Computed values

crystal & symmetry & functional & plasma energy ħω_p [eV] & square root of the mean-square Fermi velocity [×10⁵ m/s] & figure of merit ρ$_{0λ}$ [×10⁻¹⁶ Ω m²] & minimum plasma energy ħω_p [eV] & highest plasma frequency ω$_p$ in any direction [eV] & ρλ product along the best axis [×10⁻¹⁶ Ω m²] \\
\hline
As$_4$Pd$_3$Sr$_2$Zn & P$\bar{4}$m2, no. 115 & DFT-r2SCAN & 3.70 & 6.37 & 23.5 & 2.29 & 4.24 & 18.1 \\
Pd3Pt3In2 & Pmmm & DFT-r2SCAN & 4.78 & 4.15 & 10.5 & 4.27 & 5.16 & 9.22 \\
AgCa$_3$Ge$_3$ & C2/m, no. 12 & DFT-r2SCAN & 2.55 & 5.24 & 41.5 & 1.11 & 3.51 & 23.8 \\
LiThPdGe2 & I-4m2 & DFT-r2SCAN & 3.65 & 6.02 & 23.0 & 3.39 & 3.78 & 22.6 \\
VFe9Al2 & P4/mmm & DFT-r2SCAN & 3.19 & 3.35 & 19.2 & 2.72 & 3.40 & 17.0 \\
Zr2Ni9Ga & P4/mmm & DFT-r2SCAN & 2.16 & 2.23 & 33.4 & 1.95 & 2.26 & 30.3 \\
YbPtAl & Pnma & DFT-r2SCAN & 3.09 & 2.74 & 15.5 & 1.98 & 3.83 & 9.79 \\
Al$_4$Ba$_2$CuPt & Amm2, no. 38 & DFT-r2SCAN & 3.75 & 5.00 & 19.0 & 2.65 & 4.33 & 14.8 \\
As$_4$Ba$_2$Rh$_5$ & Fmmm, no. 69 & DFT-r2SCAN & 3.01 & 3.77 & 22.8 & 2.28 & 3.99 & 13.9 \\
Ca3CuGa3 & C2/m & DFT-r2SCAN & 3.08 & 3.55 & 20.2 & 2.27 & 4.02 & 12.9 \\
Ga$_2$Sc & I4$_1$/amd, no. 141 & DFT-r2SCAN & 3.63 & 4.10 & 17.0 & 2.79 & 3.99 & 14.2 \\
C$_2$HfIn$_2$Ti$_3$ & P3m1, no. 156 & DFT-r2SCAN & 3.69 & 5.51 & 20.3 & 1.73 & 4.35 & 14.7 \\